Computed values

Compound; Space group; Theory; States at the Fermi level [per eV per atom]
Al₅Au₅La₂; Pmmm; r2SCAN; 0.32
Zn₃AgTi₈; P4/mmm; r2SCAN; 0.78
Ca3MnAl3Si2; P-62m; r2SCAN; 0.28
Bi₂IrZr₄; I4/mcm; r2SCAN; 0.41
Pd4Cu2Ag; R-3m; r2SCAN; 0.73
Sn₃AuY₂; Fmmm; r2SCAN; 0.42
ZrTaC; C2/m; r2SCAN; 0.58
CrMn2Fe; P4/mmm; r2SCAN; 0.48
Y₂BaSi₆; P6/mmm; r2SCAN; 0.48
Ga₃RhScY₂Si₂; Amm2; r2SCAN; 0.24
La3HfN4; Cmmm; r2SCAN; 0.19
AgPtY; P-1; r2SCAN; 0.42
NiPS; Pca2₁; r2SCAN; 0.32
In₂Zn₃Sr₃; Cmcm; r2SCAN; 0.55
ReNbNa₂O₆; P2₁/c; r2SCAN; 0.20
CuPd₃Sr₄; Pmm2; r2SCAN; 0.35
Al₂₃Ni₆Yb₄; C2/m; r2SCAN; 0.31
Bi₂AgSe₄; C2/m; r2SCAN+rVV10; 0.67
Ga₃CoY₈; P6₃mc; r2SCAN; 0.059
Au₂BaAs₂; P2₁/m; r2SCAN; 0.41
In₂Cu₅Ni; P4/mmm; r2SCAN; 0.36
SnNi₂P; Pnma; r2SCAN; 0.30
CuPd₂Hf; P4/mmm; r2SCAN; 0.28
PdAgTeO₆; P-31c; r2SCAN; 0.32
Ti4CoSn; P4/mcc; r2SCAN; 1.01
In₃PdMg₆; P2₁/m; r2SCAN; 0.36
Nb₄Ba₃O₁₂; Im-3m; r2SCAN; 0.20
SnPtRuMg; Pmmm; r2SCAN; 0.31
PdMgBa; Pnma; r2SCAN; 0.42
Pt7InGe2; I4/mmm; r2SCAN; 0.34
AlNiY; Pbcm; r2SCAN; 0.68
Zn₆AuPt; C2/m; r2SCAN; 0.24